Calculated properties

Q: What does r²SCAN give for Ca2Ir3MgSi4 (P-4m2, tetragonal)?
A: The hyperbolic spectral bandwidth Δ(ħω) is 0.00 eV and the ⟨ε_2^inter⟩ (800–2500 nm) is 45.

Task: estimate the r²SCAN result for B6NbTa2 (P6/mmm, hexagonal).
Answer: hyperbolic spectral bandwidth Δ(ħω) 0.00 eV and ⟨ε_2^inter⟩ (800–2500 nm) 26

Q: What does r²SCAN give for BiIn8Mg2 (P4/mmm, tetragonal)?
A: The hyperbolic spectral bandwidth Δ(ħω) is 0.00 eV and the ⟨ε_2^inter⟩ (800–2500 nm) is 83.

Q: What does r²SCAN give for Al2Ni3Zn2 (R-3m, rhombohedral)?
A: The hyperbolic spectral bandwidth Δ(ħω) is 0.00 eV and the ⟨ε_2^inter⟩ (800–2500 nm) is 30.

Q: What does r²SCAN give for B5Cu3Pd9 (P-62m, hexagonal)?
A: The hyperbolic spectral bandwidth Δ(ħω) is 0.00 eV and the ⟨ε_2^inter⟩ (800–2500 nm) is 44.

Q: What does r²SCAN give for AgCa2NRu (P4/mmm, tetragonal)?
A: The hyperbolic spectral bandwidth Δ(ħω) is 0.00 eV and the ⟨ε_2^inter⟩ (800–2500 nm) is 29.

Q: What does r²SCAN give for Sr3Cu2In7 (R-3m)?
A: The hyperbolic spectral bandwidth Δ(ħω) is 0.00 eV and the ⟨ε_2^inter⟩ (800–2500 nm) is 42.

Task: estimate the r²SCAN result for La2PdCu3 (Pmm2).
Answer: hyperbolic spectral bandwidth Δ(ħω) 0.00 eV and ⟨ε_2^inter⟩ (800–2500 nm) 37

Task: estimate the r2SCAN+rVV10 result for Sr3Te4Y (Cmmm, orthorhombic).
Answer: hyperbolic spectral bandwidth Δ(ħω) 0.00 eV and ⟨ε_2^inter⟩ (800–2500 nm) 0.89

Q: What does r²SCAN give for Hf2MgPd3 (P-3m1, trigonal)?
A: The hyperbolic spectral bandwidth Δ(ħω) is 0.00 eV and the ⟨ε_2^inter⟩ (800–2500 nm) is 33.

Q: What does r²SCAN give for CuGa2Pd3 (Ibam, orthorhombic)?
A: The hyperbolic spectral bandwidth Δ(ħω) is 0.00 eV and the ⟨ε_2^inter⟩ (800–2500 nm) is 19.

Task: estimate the r²SCAN result for Ca2Ga5Pd3 (Ibam, orthorhombic).
Answer: hyperbolic spectral bandwidth Δ(ħω) 0.00 eV and ⟨ε_2^inter⟩ (800–2500 nm) 44

Task: estimate the r²SCAN result for GdMgPd (P-62m, hexagonal).
Answer: hyperbolic spectral bandwidth Δ(ħω) 0.00 eV and ⟨ε_2^inter⟩ (800–2500 nm) 40

Task: estimate the r²SCAN result for As2CaPdRh (I-4m2, tetragonal).
Answer: hyperbolic spectral bandwidth Δ(ħω) 0.00 eV and ⟨ε_2^inter⟩ (800–2500 nm) 24

Q: What does r²SCAN give for InLa2Zn6 (P-3m1, trigonal)?
A: The hyperbolic spectral bandwidth Δ(ħω) is 0.00 eV and the ⟨ε_2^inter⟩ (800–2500 nm) is 48.

Task: estimate the r²SCAN result for Ga2In2Mg7 (C2/m, monoclinic).
Answer: hyperbolic spectral bandwidth Δ(ħω) 0.00 eV and ⟨ε_2^inter⟩ (800–2500 nm) 88